Computed values

crystal; symmetry; case; method; result
SrZrO3; Imma; -; r2SCAN meta-GGA; energy separation ΔE to the next valence band 0.09 eV
NiCo8MoTa2; No. 156; neutral vacant Co site (next to 12 Co, 3 Mo and 1 Ta), 36-atom simulation cell, with respect to the elemental phases; r2SCAN meta-GGA; defect formation enthalpy ΔH_f 2.33 eV